With DFT-r2SCAN, we obtain for YPdAl$_{11}$ in #12 an imaginary part of the interband dielectric function at 0.5 eV of 184, an imaginary part of the interband dielectric function at 0.75 eV of 116, an imaginary part of the interband dielectric function at 1 eV of 77, an imaginary part of the interband dielectric function at 1.25 eV of 60, an imaginary part of the interband dielectric function at 1.5 eV of 42 and an imaginary part of the interband dielectric function at 2 eV of 28.